Formula, Symmetry, Method, Remark, Result, measured
orthorhombic CoNiCu, Imm2, PBEsol+DMFT, -, electronic specific heat coefficient 78.84 mJ/(mol K²), -
ZrAl3, R-3m, PET-OMAD-S (machine-learned potential), -, average linear CTE at room temperature 14.44 ppm/K; Grüneisen γ(300 K) 1.866; Cp(300 K) 92.24 J/(mol K); entropy at 298.15 K 103.60 J/(mol K), "ZrAl3 (tetragonal, I4/mmm): linear thermal expansion coefficient = 12.1 10⁻⁶/K"
cubic CoIn₄, Pm-3m, PBEsol+DMFT, -, electronic specific heat coefficient 6.030 mJ/(mol K²), -
orthorhombic RbKPdP₂, Cmcm, "a learned potential, harmonic, at constant volume, without any electrons' part, on a structure that the potential relaxed and DFT didn't", -, "constant-volume heat capacity CV at 298 K (MLIP, harmonic approximation) 116.5 J/(mol K)", -
tetragonal CaZrP, P4/nmm, DFT (r2SCAN), -, energy above hull (E_hull) 97 meV/atom; cohesion energy 4.79 eV/atom; total DOS at the Fermi energy 0.26 per eV per atom; band value of the electronic specific heat coefficient 1.80 mJ/(mol K²); mass per unit volume 4.07 g/cm³, -
trigonal HfTiCAs, P-3m1, DFT (r2SCAN), -, energy above hull (E_hull) 45 meV/atom; cohesion energy 6.41 eV/atom; total DOS at the Fermi energy 0.60 per eV per atom; band value of the electronic specific heat coefficient 5.68 mJ/(mol K²); mass per unit volume 8.92 g/cm³; formation enthalpy with spin-orbit coupling -1.031 eV/atom, -
"Zr-Ni metallic glass (34 at.% Ni, balance Zr)", -, DFT (r2SCAN), a learned potential made the glass, phonon contribution to the entropy at room temperature 4.57 k_B per atom; energy of zero-point motion 25.9 meV/atom, -
monoclinic TiAgIn, C2/m, PBEsol+DMFT, -, electronic specific heat coefficient 14.043 mJ/(mol K²), -
tetragonal Hf₃CN₂, I4/mmm, DFT-PBEsol, -, wavenumber of the lowest-lying optical phonon at the Brillouin zone centre (negative if imaginary) 130.5 1/cm; average linear CTE at room temperature 5.603 ppm/K; Grüneisen γ(300 K) 1.689; Cp(300 K) 117.66 J/(mol K); entropy at 298.15 K 127.68 J/(mol K), -
cubic Eu₂IrH₆, Fm-3m, DFT (r2SCAN), -, energy above hull (E_hull) 6 meV/atom; cohesion energy 3.50 eV/atom; total DOS at the Fermi energy 0.17 per eV per atom; band value of the electronic specific heat coefficient 3.51 mJ/(mol K²); mass per unit volume 7.84 g/cm³; formation enthalpy with spin-orbit coupling -0.661 eV/atom, -
FeRh2Ir, Cm, DFT (r2SCAN), -, energy above hull (E_hull) 32 meV/atom; cohesion energy 5.77 eV/atom; total DOS at the Fermi energy 0.84 per eV per atom; band value of the electronic specific heat coefficient 7.92 mJ/(mol K²); mass per unit volume 13.89 g/cm³; formation enthalpy with spin-orbit coupling -0.105 eV/atom, -
orthorhombic CoNi₄Cu₃, Cmm2, PBEsol+DMFT, -, electronic specific heat coefficient 113.52 mJ/(mol K²), -